Computed values

Compound	Space group	Case	Method	Remark	Result
Sc4Co3Pt	Pmmm	-	DFT-r2SCAN	-	3d-projected local density of states at the Fermi level per eV per scandium atom 0.31; 3d-projected local density of states at the Fermi level per eV per cobalt atom 0.12; 5d-projected local density of states at the Fermi level per eV per platinum atom 0.10
Li2CrPaSe4	P2/m	-	DFT-r2SCAN	-	calculated band gap of the insulating spin channel 2.44 eV
YMgAgAu	F-43m	recoil-free γ-ray resonance absorption by gold-197	DFT-r2SCAN	-	ΔE_Q(Au) 0.00 mm/s
andalusite (Al2SiO5)	-	missing oxygen atom, site 4g at 0.08 0.14 0, in the growth that favours it most	r2SCAN with HSE06 band edges	further charges may be stable	defect formation enthalpy with the Fermi energy at midgap 1.58 eV
C18H18N8NiO2	P-1	-	r2SCAN+rVV10	-	elastic constant C45 -4.4 GPa; elastic constant C46 1.9 GPa; elastic constant C56 -0.5 GPa
(110) Nd2AlGe6 surface	C2/m	terminated by 2 Ge, with 2 Ge beneath and, on the other side, Ge-terminated, with Nd beneath	DFT-r2SCAN	-	mean surface excess energy per unit area 0.87 J/m2; azimuthally averaged mean surface stress (tensile > 0) 1.1 N/m
SrMn2CrF8	Cmmm	-	r2SCAN+U	-	formation enthalpy -3.15 eV/atom
SrSe (100) with a Ti9Se2 (010) overlayer	-	-	r2SCAN+rVV10 with HSE06 band edges	this method failed a lab check: a barrier's change between two metals on one substrate	Φ_Bn 0.595 eV; Φ_Bp 2.35 eV
AgGaSiS4	I-4	hydrogen interstitial, in the growth that favours it most	r2SCAN with HSE06 band edges	-	formation energy (charge +1, Fermi level at VBM) -0.10 eV; formation energy (charge -1, Fermi level at VBM) 4.30 eV
La5Pb3P	P63/mcm	-	DFT-r2SCAN	-	real permittivity ε′ at 633 nm 8.5; imaginary part of the relative permittivity at 633 nm 17
Tl3Nd2SmSe6	C2/m	-	r2SCAN+rVV10	-	formation enthalpy -1.59 eV/atom
La4AsP2Te	P2/m	-	r2SCAN+rVV10	-	calculated band gap including spin-orbit coupling 0.00 eV
MnCrVO4	Imma	-	r2SCAN+U	-	energy above the convex hull 5 meV/atom; mass density 4.81 g/cc
GaP (110)/CuAlS2 (110) interface, coincidence cell 3	-	-	r2SCAN+rVV10	this method missed its lab check	valence band offset (GaP relative to CuAlS2) 0.13 eV; conduction band offset (GaP relative to CuAlS2) -0.35 eV
Ti3MoC3N	R3m	-	DFT-r2SCAN	-	formation enthalpy -1.05 eV/atom
NaCu(IO3)3	P-1	-	DFT-r2SCAN	-	valence-band effective DOS at room temperature 5e+20 cm^-3; splitting between the top valence band and the next same-spin band 0.64 eV; energy separation between the spin-up and spin-down valence-band maxima 0.25 eV
NiCo6Ag	P4/mmm	at 6 GPa	DFT-PBEsol	-	density of states N(E) averaged over approximately E_F ± 0.2 eV 1.137 states/eV per atom; spin polarization around the Fermi energy -73.96 %; maximum site-projected spin moment 1.691 Bohr magnetons
MgLaScO4	Aem2	-	DFT-r2SCAN	-	mass density 5.121 g/cc; mean nearest-neighbour distance 2.023 Å; unit cell dimension a 5.495 Å; cell parameter along the b axis 5.448 Å; unit cell dimension c 11.79 Å; ⟨d_NN⟩ (Sc site, 4-fold coordination) 2.119 Å
CsRbZrTe3	P21/c	-	DFT-r2SCAN	-	mass density 4.31 g/cc; decomposition energy (negative if stable) 5 meV/atom; cohesion energy 3.58 eV/atom
C2H4N2Se2	P21/c	-	DFT (LDA)	-	calculated band gap 1.67 eV
ilmenite-type LiAsO3	-	at 600 K	DFT-r2SCAN	-	κ-weighted median phonon group velocity for transport along the least conductive direction 2.9 km/s; median lifetime of phonons carrying heat along the worst-conducting direction 5.5 ps
NaAuBr4	P21/c	-	r2SCAN+rVV10	-	hole effective mass at 4° from the a* axis 1.9 m0; hole effective mass along the b axis 2.1 m0; hole effective mass at 4° from the c axis 5.8 m0
Ti5IrGa2	I4/mmm	-	DFT-r2SCAN	-	bulk modulus K 150 GPa
NaFeI4	I-4	-	r2SCAN+U+rVV10	-	V_zz(I) 31.6 ×10²¹ V/m²; η_Q(I) 0.19; abs(C_Q) for I 525 MHz; I NQR frequency ν_NQR (highest line) 156 MHz
C10H12Br2O4	P21/c	-	r2SCAN+rVV10	-	VB1–VB2 splitting 0.00 eV
YIr4Zn8	I4/mmm	-	DFT-r2SCAN	-	density of states at the Fermi level 0.31 per eV per atom
Y2GeO5 (10-1) covered by PdCoO2 (01-12)	-	-	r2SCAN+rVV10	-	minimum distance across the interface d_min 1.92 Å; interface dipole potential step ΔV 0.23 eV
CuFe2V3O12	P-1	-	r2SCAN+U	-	elastic constant C44 27.1 GPa; elastic constant C55 38.9 GPa; elastic constant C66 30.3 GPa; elastic constant C14 0.4 GPa; elastic constant C15 -11.1 GPa; elastic constant C16 -1.2 GPa
Hf2Sn	P63/mmc	-	r2SCAN, for the best-conducting or the mean polarisation	above a zero of ε1 at 1.98 eV that is too damped to count	energy of the first plasmon for the polarisation of highest conductivity or averaged over polarisations 16.55 eV
Au4AgGa	Cmmm	-	DFT-r2SCAN	-	unit cell dimension a 4.804 Å; unit cell dimension c 4.756 Å; mass density 15.48 g/cc; mean nearest-neighbour distance 2.791 Å
CaPdIrO6	P-31c	-	DFT-HSE06	-	calculated lowest direct bandgap 2.02 eV
RaSnCl3F3	P1	-	HSE06+BSE	-	binding energy E_b of the lowest-energy direct exciton 1.946 eV; spectral position of the lowest-energy bright exciton 3.878 eV; RI at 589 nm (incl. excitons) 1.736